DFT-PBEsol gives Al2 Ga2 Rh3 [R-3m] an elastic constant C33 of 284.5 GPa, an elastic constant C44 of 22.00 GPa, a Poisson's ratio (Hill average) of 0.373, a longitudinal speed of sound in a polycrystal of 5.354 km/s, a transverse speed of sound in a polycrystal of 2.412 km/s and an elastic Debye temperature of 331.6 K. optB86b-vdW predicts that Hf2SnC MAX phase [P63/mmc] has an elastic constant C33 of 258 GPa, an elastic constant C44 of 103 GPa and an elastic constant C66 of 91.7 GPa. DFT-PBE predicts that wolframite InTaO4 [P2/c] has an elastic constant C33 of 281 GPa, an elastic constant C44 of 72.6 GPa and an elastic constant C66 of 61.6 GPa. RPBE predicts that PbFeO(BO3) [Pnma] has an elastic constant C33 of 75.1 GPa, an elastic constant C44 of 46.2 GPa and an elastic constant C66 of 31.9 GPa. vdW-DF2 predicts that chalcopyrite CuInSe2 [I-42d] has an elastic constant C33 of 56.7 GPa, an elastic constant C44 of 25.1 GPa and an elastic constant C66 of 25.3 GPa. RPBE predicts that rock-salt CaTe [Fm-3m] has an elastic constant C33 of 71.9 GPa, an elastic constant C44 of 18.0 GPa and an elastic constant C66 of 18.0 GPa. DFT-PBEsol gives Ba1 O9 Si3 Ti1 [P-6c2] an elastic constant C33 of 215 GPa, an elastic constant C44 of 56.4 GPa and an elastic constant C66 of 58.8 GPa. DFT-r2SCAN gives Ge1 Ir1 V1 [P-42m] an elastic constant C33 of 263.7 GPa, an elastic constant C44 of 78.43 GPa, a Poisson's ratio (Hill average) of 0.338, a longitudinal speed of sound in a polycrystal of 5.228 km/s, a transverse speed of sound in a polycrystal of 2.587 km/s and an elastic Debye temperature of 339.7 K.